| Formula | Symmetry | Case | Functional | Result |
|---|---|---|---|---|
| potassium metaphosphate (KPO3) | P21/c | gap: G0W0 | the Bethe-Salpeter equation (on r2SCAN's bands) | height of the first bright exciton above the lowest singlet 70 meV; separation of the lowest singlet from the first that isn't dark 70 meV |
| Na4InBr5 | I4/m | - | the Bethe-Salpeter equation (on r2SCAN's bands) | height of the first bright exciton above the lowest singlet 0.000 meV; separation of the lowest singlet from the first that isn't dark 0.000 meV |
| Si2H(OH) | Cm | - | the Bethe-Salpeter equation (on r2SCAN's bands) | height of the first bright exciton above the lowest singlet 0.000 meV |